Computed values

Compound  Space group  Theory  Largest atomic moment [μB]  Magnetisation [T]  Size of the spin polarisation at Fermi level [%]  Lead of parallel spins over the best other order [meV per magnetic atom]
LaZrSn  I4/mmm  DFT (r2SCAN)  0.71  0.24  23  64
RhCe  Pm-3m  DFT-PBE  0.51  0.15  68  7